Calculated properties

1. orthorhombic HfRuGa2 (space group Cmcm): PBEsol+DMFT electronic specific heat coefficient 7.052 mJ/(mol K²)
2. RuAl2 (space group I4/mmm): PBEsol+DMFT electronic specific heat coefficient 0.642 mJ/(mol K²)